First-principles data

Ti4NiAl11 (P4mm) by DFT-r2SCAN -> bulk resistivity times mean free path along the axis where the product is largest 160 ×10⁻¹⁶ Ω m²
Ag3 Y1 Zn8 (P3m1) by DFT-r2SCAN -> bulk resistivity times mean free path along the axis where the product is largest 18.5 ×10⁻¹⁶ Ω m²